[r2SCAN meta-GGA] LiCoSeCl [#24]: magnetic moment = 0.00 μB per formula unit